Computed values

Task: estimate the PBEsol result for AuCuDy2 (Fm-3m) (+4.5% shear strain between [110] and [001]).
Answer: density of states within about 0.2 eV of the Fermi energy 3.933 states/eV per atom, ⟨v_F⟩ 0.875 10⁵ m/s, spin polarisation of the electronic states near the Fermi level -85.73 %, maximum atom-resolved spin moment 4.654 Bohr magnetons, energy relative to the unstrained structure -48.13 meV per atom and shearing stress 1.527 GPa

Task: estimate the r2SCAN result for Sn2Pb3Se5(11-20) surface (R-3m) (8.5 Å film).
Answer: computed smallest valence-to-conduction band gap at the same k-point 1.184 eV

Q: What does r²SCAN+rVV10 give for AgBr2 (C2/m)?
A: The unscreened Drude plasma frequency ħω_p is 3.31 eV, the smallest principal Drude plasma energy ħω_p is 0.40 eV, the lowest-energy plasmon is 3.02 eV, the interband transition threshold is 0.87 eV, the optical transparency window width ΔE above the plasmon is 0.63 eV and the plasmonic figure of merit −ε′/ε″ at 633 nm is 0.56.

Q: What does r2SCAN give for Bi2GeO5 (Cmc2_1) (remark: signs depend on the cell's orientation)?
A: The second-order nonlinear coefficient d32 is -3.69 pm/V, the second-order nonlinear coefficient d31 is -1.87 pm/V and the second-order nonlinear coefficient d33 is -0.53 pm/V.

Task: estimate the r2SCAN result for Zr2AuO2 (I4/mmm).
Answer: unscreened Drude plasma frequency ħω_p 4.10 eV, smallest principal Drude plasma energy ħω_p 2.51 eV, lowest-energy plasmon 2.67 eV, optical transparency window width ΔE above the plasmon 0.00 eV, plasmonic figure of merit −ε′/ε″ at 633 nm 0.57 and total solar absorptance of an opaque surface 49 %

Q: What does r²SCAN with HSE06 band edges give for the N_O defect in InLaSrO4 (Pca2_1) (site 4a at 0.03 0.95 0.69) (remark: further charges may be stable)?
A: The E(3+/0) - E_VBM is 0.95 eV, the E_CBM - E(3+/0) is 3.36 eV, the E(0/−) - E_VBM is 1.80 eV and the E_CBM - E(0/−) is 2.51 eV.

Task: estimate the r2SCAN result for Pt5Ca2P2 (P4/mmm).
Answer: interband part of Im ε(ω) at a photon energy of 0.5 eV 30, interband part of Im ε(ω) at a photon energy of 0.75 eV 43, interband part of Im ε(ω) at a photon energy of 1 eV 42, interband part of Im ε(ω) at a photon energy of 1.25 eV 36, interband part of Im ε(ω) at a photon energy of 1.5 eV 39 and interband part of Im ε(ω) at a photon energy of 2 eV 29

Task: estimate the r2SCAN result for Cd3MgSTe3 (R3m).
Answer: calculated density 4.997 g/cm^3, mean nearest-neighbor separation 2.712 Å, length of lattice vector a 4.501 Å, c-axis lattice parameter 44.13 Å and mean distance d_avg of the 4 nearest atoms from the Mg site 2.777 Å